Simulation summary

Task: estimate the r²SCAN+SOC result for Ag2Cu(SeO3)2 (C2/m, #12).
Answer: spin magnetisation 0.07 T

Q: What does r²SCAN+rVV10 give for amorphous (ZnO)0.571(Al2O3)0.221(Ga2O3)0.207 (remark: a learned potential made the glass; this method failed its lab check; its conductivities tend to be low)?
A: The Allen-Feldman thermal conductivity (100 K) is 0.434 W/(m K), the Allen-Feldman thermal conductivity (150 K) is 0.584 W/(m K), the Allen-Feldman thermal conductivity (200 K) is 0.687 W/(m K), the Allen-Feldman thermal conductivity (250 K) is 0.760 W/(m K), the Allen-Feldman thermal conductivity (400 K) is 0.878 W/(m K) and the Allen-Feldman thermal conductivity (500 K) is 0.915 W/(m K).

Task: estimate the SevenNet-0 (machine-learned potential) result for infinite-layer SrCuO2 (P4/mmm, #123).
Answer: formation energy -1.7 eV per atom

Task: estimate the r²SCAN+rVV10 result for VTe4 (P4/mcc, #124).
Answer: mean Bader basin volume (V) 11.5 Å³ and mean Bader basin volume (Te) 33.8 Å³

Task: estimate the GGA-PBEsol result for Ti2NbB2 (P4/mbm, #127).
Answer: formation energy -0.6 eV per atom

Q: What does HSE give for Cs2Th(SH)2S2 (P-1, #2)?
A: The calculated least direct gap is 3.65 eV, the calculated band gap with spin-orbit coupling is 3.49 eV and the calculated least direct gap with spin-orbit coupling is 3.65 eV.

Q: What does r²SCAN give for an O-site vacancy neighboring a substitutional C impurity at the Al site in corundum (Al2O3) (remark: C_Al–v_O(-1) can rearrange into a lower defect; C_Al–v_O can rearrange into a lower defect)?
A: The metastable transition level above valence band (0/-1) is 3.53 eV.

Q: What does r²SCAN+SOC give for electrons as charge carriers in BaPbF6 (R-3, #148)?
A: The Seebeck coefficient at 600 K (doping 1e+18 per cm³) is -559 μV/K, the Seebeck coefficient at 600 K (doping 1e+19 per cm³) is -362 μV/K, the Seebeck coefficient at 600 K (doping 1e+20 per cm³) is -177 μV/K and the Seebeck coefficient at 600 K (doping 1e+21 per cm³) is -51 μV/K.

Task: estimate the GGA-PBEsol result for BaZn2O3 (Immm, #71).
Answer: lowest optical phonon at the zone centre (negative if imaginary) 86.76 cm⁻¹, mean electronic relative permittivity 4.887 and long-wavelength refractive index (mean over directions) 2.211

Task: estimate the optB88-vdW result for Ga2Al2N3As (P3m1, #156) (biaxially strained by +1% in the (0001) plane).
Answer: density of states within about 0.2 eV of the Fermi level 0.113 states/eV per atom

Q: What does r²SCAN+rVV10 and r²SCAN give for Zn4(P2S6)3 (C2/m, #12)?
A: The electron Frohlich coupling is 1.47, the electron polaron binding is 59 meV, the hole Frohlich coupling is 1.40, the hole polaron binding is 56 meV, the hole polaron mass is 2.3 m_e and the mean longitudinal polar phonon is 39 meV.

Q: What does r²SCAN give for Ta substituting for Sc in LaScNi4 (F-43m) (1 in 4)?
A: The substitution energy is 2.1 eV.

Q: What does r²SCAN give for a substitutional As impurity at the O site (site 1 of 5) in Ba2TiSnO6 (Pmm2, #25) (1 out of 24)?
A: The substitution energy is 8.2 eV.

Task: estimate the r²SCAN result for SrFeCuAs2 (I-4m2, #119).
Answer: net magnetic moment 0.0 μB per atom

Q: What does r²SCAN+SOC give for SnHg3S4 (P-43m, #215)?
A: The calculated smallest direct gap is 1.166 eV.

Task: estimate the HSE result for Ra2UF8 (C2/m, #12).
Answer: calculated least direct gap 3.61 eV

Task: estimate the r²SCAN+rVV10 result for LaSe2S (Cmcm).
Answer: interband ε2 (0.5 eV) 34, interband ε2 (0.75 eV) 7.0, interband ε2 (1 eV) 3.0, interband ε2 (1.25 eV) 2.1, interband ε2 (1.5 eV) 1.6 and interband ε2 (2 eV) 1.3

Task: estimate the r²SCAN+rVV10 result for FeSi-type PtAl.
Answer: cohesive energy 6.02 eV per atom

Q: What does r²SCAN+U give for Li3Ni3FeO8 (P-1, #2)?
A: The formation energy is -1.5 eV per atom.

Task: estimate the r²SCAN+rVV10 result for cubic AlAs.
Answer: bulk modulus 77 GPa
In the lab, AlAs (F-43m) shows a bulk modulus of 77 GPa (zincblende).

Q: What does r²SCAN give for strontium dissolved at low concentration in delta-AuSn (P6_3/mmc, #194) (remark: it replaces Sn)?
A: The heat of solution at saturation is 0.99 eV and the change of volume is 10.4 Å³ per solute atom.

Task: estimate the r²SCAN+rVV10 result for C19H18O (C2, #5).
Answer: energy above hull 167 meV/atom, cohesive energy 5.09 eV/atom and density 1.31 g/cm³

Task: estimate the GGA-PBEsol result for Tm2BeB3C2 (Pmc2_1, #26).
Answer: volume 10 Å³ per atom

Task: estimate the HSE result for hcp Ti (under uniaxial strain of -2.4% in the [1-100] direction, other dimensions fixed).
Answer: calculated band gap 0.0 eV
In the lab, unstrained Ti (P63/mmc) shows a band gap of 0 eV (a metal, no gap).

Task: estimate the r²SCAN result for YIrPdGe2 (I-4m2, #119).
Answer: interband ε2 (0.5 eV) 76, interband ε2 (0.75 eV) 45, interband ε2 (1 eV) 27, interband ε2 (1.25 eV) 28, interband ε2 (1.5 eV) 20 and interband ε2 (2 eV) 14

Task: estimate the r²SCAN result for Zr3Zn3C (Fd-3m, #227).
Answer: shear modulus 83.5 GPa, Young's modulus 207 GPa, Poisson ratio 0.24, density 7.08 g/cm³, hydrostatic bulk modulus 134 GPa and universal anisotropy index 0.00

Q: What does r²SCAN+SOC give for holes in B8O (Cm)?
A: The highest power factor over relaxation time (with a coefficient of at least 100 microvolt per K, 300 K) is 3.3 ×10¹⁰ W/(m K² s).

Task: estimate the PET-OMAD-S (machine-learned potential) result for NaCaCdSb (F-43m).
Answer: lowest optical phonon at the zone centre (negative if imaginary) 70.72 cm⁻¹

Task: estimate the HSE result for Br diffusing interstitially in anatase TiO2 (I4_1/amd, #141) (charge state -1).
Answer: migration barrier (within the (0 0 1) plane) 0.86 eV

Q: What does r²SCAN give for Sc2Au8Ga (Immm, #71)?
A: The unscreened plasma energy of free electrons is 4.63 eV, the least unscreened plasma energy over polarisations is 3.10 eV, the lowest plasmon is 11.57 eV, the plasmonic quality −ε1/ε2 at 633 nm is 0.41, the sunlight absorbed by an opaque piece is 36 % and the daylight through a 10 nm film is 24 %.

Q: What does HSE give for CuPdO2 (Pmna, #53) (temperature: 300)?
A: The share of the heat-carrying phonons' scattering that is by four-phonon collisions at 300 K by the Boltzmann equation in HSE06 is 8.1 %, the free path beyond which half of the heat is carried at 300 K by the Boltzmann equation in HSE06 is 199.8 nm and the rise in the lattice thermal conductivity in HSE06 at 300 K with one isotope of each element is 7.0 %.

Task: estimate the r²SCAN result for Os3Sn7 (Im-3m, #229).
Answer: plasma frequency 2.58 eV, rms Fermi velocity 2.92 ×10⁵ m/s and resistivity times mean free path 24.2 ×10⁻¹⁶ Ω m²